Calculations on amorphous HfO2 with DFT (r2SCAN) (remark: a learned potential made the glass) yield a calculated band gap including tail states of 4.49 eV.